DFT results

r2SCAN meta-GGA gives Mo6 Nb2 V1 W3 (space group Immm) an average atomic basin volume of niobium from Bader analysis of 14.0 Å^3, an average atomic basin volume of vanadium from Bader analysis of 10.7 Å^3, an average atomic basin volume of tungsten from Bader analysis of 18.0 Å^3 and an average atomic basin volume of molybdenum from Bader analysis of 16.2 Å^3.
r2SCAN meta-GGA gives Mg1 Pd6 Sc5 (space group Immm) an average atomic basin volume of scandium from Bader analysis of 10.7 Å^3, an average atomic basin volume of magnesium from Bader analysis of 6.1 Å^3 and an average atomic basin volume of palladium from Bader analysis of 25.2 Å^3.
r²SCAN+rVV10 gives RbSrScCl6 (space group P-31c) an average atomic basin volume of rubidium from Bader analysis of 28.9 Å^3, an average atomic basin volume of strontium from Bader analysis of 19.1 Å^3, an average atomic basin volume of scandium from Bader analysis of 9.6 Å^3 and an average atomic basin volume of chlorine from Bader analysis of 36.4 Å^3.
r2SCAN meta-GGA predicts that Al1 In1 S4 Zn1 (space group I-4) has an average atomic basin volume of zinc from Bader analysis of 13.3 Å^3, an average atomic basin volume of indium from Bader analysis of 18.6 Å^3, an average atomic basin volume of aluminum from Bader analysis of 5.2 Å^3 and an average atomic basin volume of sulfur from Bader analysis of 30.5 Å^3.
r2SCAN meta-GGA predicts that Ba3 In2 Sn3 (space group Cmcm) has an average atomic basin volume of barium from Bader analysis of 31.4 Å^3, an average atomic basin volume of indium from Bader analysis of 31.1 Å^3 and an average atomic basin volume of tin from Bader analysis of 41.4 Å^3.
r²SCAN+rVV10 predicts that Hg1 I4 Na2 (space group Fd-3m) has an average atomic basin volume of sodium from Bader analysis of 9.9 Å^3, an average atomic basin volume of mercury from Bader analysis of 28.1 Å^3 and an average atomic basin volume of iodine from Bader analysis of 52.7 Å^3.
r2SCAN meta-GGA predicts that Mn2 Zn1 (space group Cmcm) has an average atomic basin volume of manganese from Bader analysis of 13.7 Å^3 and an average atomic basin volume of zinc from Bader analysis of 15.4 Å^3.
r²SCAN+rVV10 predicts that Br4 Na1 Se1 (space group P-1) has an average atomic basin volume of sodium from Bader analysis of 9.5 Å^3, an average atomic basin volume of selenium from Bader analysis of 19.5 Å^3 and an average atomic basin volume of bromine from Bader analysis of 37.2 Å^3.
r²SCAN+rVV10 gives Cl7 Cs3 Ta1 (space group P4/mbm) an average atomic basin volume of cesium from Bader analysis of 38.7 Å^3, an average atomic basin volume of tantalum from Bader analysis of 12.0 Å^3 and an average atomic basin volume of chlorine from Bader analysis of 32.8 Å^3.
r²SCAN+U predicts that Li2MnO2F (space group P-1) has an average atomic basin volume of lithium from Bader analysis of 2.9 Å^3, an average atomic basin volume of manganese from Bader analysis of 7.7 Å^3, an average atomic basin volume of oxygen from Bader analysis of 12.8 Å^3 and an average atomic basin volume of fluorine from Bader analysis of 14.2 Å^3.
r2SCAN meta-GGA gives Al(IO3)3 (space group P63) an average atomic basin volume of aluminum from Bader analysis of 3.2 Å^3, an average atomic basin volume of iodine from Bader analysis of 16.1 Å^3 and an average atomic basin volume of oxygen from Bader analysis of 14.8 Å^3.
r²SCAN+rVV10 gives Y4SbTe3 (space group I4/mmm) an average atomic basin volume of yttrium from Bader analysis of 17.2 Å^3, an average atomic basin volume of antimony from Bader analysis of 42.1 Å^3 and an average atomic basin volume of tellurium from Bader analysis of 40.6 Å^3.